La5Sn4 (space group Pnma)
functional: DFT (r2SCAN)
volume magnetization μ0M: 0.031 T
spin polarization of the density of states at the Fermi level: -24 %

Co3Fe (space group P4/mmm)
functional: r²SCAN with spin-orbit coupling in second variation
orbital magnetic moment of the most magnetic atom (r2SCAN): 0.047 μB

Bi2CoO5 (space group P1)
functional: r²SCAN+U+rVV10
volume: 13 Å³/atom

ordered Cd0.125Zn0.875S0.875Se0.125 (space group P3m1)
functional: DFT (LDA)
harmonic mean of the directional hole effective masses: 0.405 m0